Formula; Space group; Method; Result
tetragonal Cs₃PO₄; I-42m; r²SCAN; "electronic contribution to the dielectric constant 2.67; lowest zone-centre optical mode frequency -38 1/cm; wavenumber of the highest vibrational mode at the Brillouin zone center with TO–LO splitting 1023 1/cm"
orthorhombic SnICl; Pca2₁; r²SCAN; electronic contribution to the dielectric constant 5.65
tetragonal Bi₂LuO₄Cl; P4/mmm; HSE; "electronic contribution to the dielectric constant 4.81; lowest zone-centre optical mode frequency 57 1/cm; wavenumber of the highest vibrational mode at the Brillouin zone center with TO–LO splitting 569 1/cm"
rhombohedral KBrO₃; R3m; r²SCAN; "electronic contribution to the dielectric constant 2.76; lowest zone-centre optical mode frequency 98 1/cm; wavenumber of the highest vibrational mode at the Brillouin zone center with TO–LO splitting 841 1/cm; mean wavenumber of the polar vibrational modes 120 1/cm"